Calculated properties

We ran HSE06 on SrZn3O4 [I-42m] and found that its unit cell volume (16 atoms) is 217.9 Å³.

When Ni2Cu3Al3 [C2/m] is calculated with PBEsol, the unit cell volume is 196.5 Å³ and the number of atoms in the cell is 16.

When Hf10SnO21 [P-1] is calculated with r2SCAN, the unit cell volume (64 atoms) is 764.8 Å³ and the volume per atom is 11.95 Å³.

When the cadmium copper aluminum oxide CdCuAl4O8 [No. 216] is calculated with PBEsol, the unit cell volume (Z = 4) is 564.9 Å³ and the volume per atom is 10.09 Å³.

When SrHf(PO4)2 [No. 12] is calculated with r2SCAN, the unit cell volume is 332.6 Å³ and the number of formula units Z is 2.

When MgSn4SeTe4 [I4mm] is calculated with HSE06, the unit cell volume is 603.9 Å³ and the number of atoms in the cell is 20.

We ran r²SCAN+rVV10 on TlScTe2 [R-3m] and found that its unit cell volume (hexagonal axes, Z = 3) is 375.0 Å³.

We ran MACE-MPA-0 (machine-learned potential) on intermetallic HfZr2Pt4Bi4 [No. 121] and found that its unit cell volume is 555.4 Å³ and its number of formula units Z is 2.